Computed values

crystal & symmetry & measured & method & result \\
\hline
O2Ti & Pmmn & O2Ti (phase not stated): band gap = 3.2 eV (pure) & r2SCAN & calculated bandgap energy 3.48 eV \\
R-3m RbSmS2(0001) on P63/mmc GaS(0001) & - & - & r2SCAN+rVV10 & separation work 0.184 J/m^2; closest atomic contact across the interface 3.42 Å; interface dipole potential -1.93 eV \\